First-principles data

[r2SCAN meta-GGA] BeCd4Se2Te3 [Cm]: cell volume V (Z = 2) = 596.1 Å³
[r²SCAN+D3(BJ)] InB3N4 [Imm2]: conventional cell volume = 181.7 Å³, number of formula units Z = 2